Calculated properties

r2SCAN+U gives thallium chromium molybdenum oxide (TlCrMo₂O₈) (space group Pnma) a magnitude of the Cr spin magnetic moment with spin-orbit coupling of 2.36 μ_B.
r2SCAN shifted to the HSE06 gap predicts that V2O3(SeO4)2 (space group C2/c) has a refractive index nb at 589 nm of 2.04, a refractive index nc at 589 nm of 2.04 and a RI (589 nm, ⊥ bc plane) of 2.23.